ordered Mg0.5Hg0.5In (I4/mmm, #139) | r2SCAN | density ρ 8.03 g/cm3 | crystal binding energy relative to isolated atoms 1.81 eV atom⁻¹ | D(E_F) 0.405 per eV per atom
ordered HfCoSb0.5As0.5 (I-42d, #122) | r2SCAN | density ρ 10.83 g/cm3 | formation energy with respect to competing phases 28 meV per atom | crystal binding energy relative to isolated atoms 5.33 eV atom⁻¹
Mg2Hg2Al (P3, #143) | r2SCAN | density ρ 8.00 g/cm3 | formation energy with respect to competing phases 18 meV per atom | crystal binding energy relative to isolated atoms 1.75 eV atom⁻¹ | D(E_F) 0.35 per eV per atom
rhombohedral potassium niobium oxide | PBEsol | density ρ 4.663 g/cm3 | ⟨d_NN⟩ 2.072 Å | lattice parameter along the a axis 5.655 Å | lattice parameter c 6.944 Å | average nearest-neighbor distance at the 6-coordinate K site 2.791 Å [lab value: KNbO3 (rhombic, Amm2): density = 4.64 g/cm³]
CdZn2P2 (P-3m1, #164) | r²SCAN+rVV10 | density ρ 5.65 g/cm3 | formation energy with respect to competing phases 30 meV per atom | crystal binding energy relative to isolated atoms 2.55 eV atom⁻¹
V (Im-3m), -0.75% biaxial strain in the (110) plane | PBEsol | density ρ 6.566 g/cm3 | ⟨d_NN⟩ 2.543 Å | minimum first-shell coordination distance d_min of V 2.543 Å | longest V bond length in the first coordination shell 2.573 Å | (110) out-of-plane strain 1.049 % [lab value: unstrained V (bcc, Im-3m): density = 6.1 g/cm³]
LiRh6GaH (F-43m, #216) | r2SCAN | density ρ 10.40 g/cm3 | crystal binding energy relative to isolated atoms 4.53 eV atom⁻¹ | D(E_F) 1.01 per eV per atom
Ni2SbTe2 (P6_3/mmc, #194) | PBE | density ρ 7.57 g/cm3 | formation energy with respect to competing phases -28 meV per atom | crystal binding energy relative to isolated atoms 3.67 eV atom⁻¹ | D(E_F) 0.52 per eV per atom